1. Mg2Zn2Al in P4/mbm: DFT-PBEsol cell volume 179.7 Å³, number of formula units Z 2, volume per atom 17.97 Å³
2. orthorhombic Cd2SeTe2Zn in Imm2: DFT-r2SCAN cell volume (Z = 2) 368.8 Å³
3. rock-salt germanium monosulfide in Fm-3m: DFT-PBEsol cell volume 152.0 Å³, number of formula units Z 4, volume per atom 19.00 Å³
4. orthorhombic Cr2N4TiV in Pmmm: MACE-MPA-0 (machine-learned potential) cell volume (Z = 1) 68.48 Å³
5. Ga5As3Te3 in Pmm2: r2SCAN+rVV10 cell volume 287.4 Å³, number of formula units Z 1
6. cubic CdHg3S4 in P-43m: MACE-MPA-0 (machine-learned potential) cell volume 215.4 Å³, number of formula units Z 1
7. Si2GeP4 in P21/m: SevenNet-0 (machine-learned potential) cell volume 314.2 Å³, number of atoms in the cell 14
8. DyErCl6 in C2: r2SCAN+rVV10 cell volume (Z = 2) 470.2 Å³, volume per atom 29.39 Å³
9. tetragonal CaGePRu2 in I4mm: MS-PBEl cell volume 170.2 Å³, number of formula units Z 2, volume per atom 17.02 Å³
10. trigonal InO3Sn in P-31m: r2SCAN+D3(BJ) cell volume 169.8 Å³, number of atoms in the cell 10
11. monoclinic Ge2OSr4 in P2_1/m: DFT-r2SCAN cell volume (14 atoms) 425.7 Å³
12. cubic nickel(II) sulfide in Fm-3m: DFT-PBE cell volume (8 atoms) 106.0 Å³, volume per atom 13.25 Å³
13. K2Au3Te3 in Fdd2: DFT-r2SCAN cell volume (64 atoms) 2116 Å³, volume per atom 33.07 Å³
14. rutile platinum dioxide in P4_2/mnm: r2SCAN+rVV10 cell volume 64.80 Å³, number of formula units Z 2
15. SnZn3Te4 in P-43m: DFT-HSE06 cell volume 264.4 Å³, number of atoms in the cell 8
16. cubic CaF6Ge in Fm-3m: DFT-r2SCAN (remark: doubtful: two programs disagree under PBEsol) cell volume (32 atoms) 527.8 Å³
17. hexagonal AgEuSb in P6_3/mmc: r2SCAN+rVV10 cell volume (Z = 2) 158.2 Å³, volume per atom 26.36 Å³
18. tetragonal InRuZr2 in P4/mmm: DFT-HSE06 cell volume 79.14 Å³, number of formula units Z 1
19. orthorhombic Cd2S4SeZn3 in Imm2: PET-OMat-S (machine-learned potential) cell volume 462.2 Å³, number of formula units Z 2, volume per atom 23.11 Å³
20. orthorhombic Ba3P3Sc in Pnma: r2SCAN+rVV10 cell volume 883.1 Å³, number of formula units Z 4, volume per atom 31.54 Å³
21. monoclinic Ga2SSeTe in Cm: DFT-PBEsol cell volume (10 atoms) 256.6 Å³
22. cubic GePb in F-43m: DFT-r2SCAN cell volume (Z = 4) 253.6 Å³, volume per atom 31.70 Å³
23. cubic MoNaS3 in Pm-3m: MACE-MPA-0 (machine-learned potential) cell volume 105.6 Å³, number of formula units Z 1, volume per atom 21.11 Å³
24. rhombohedral C7Ta6Zr in R-3m: PET-OMAD-S (machine-learned potential) cell volume (hexagonal axes, Z = 3) 468.4 Å³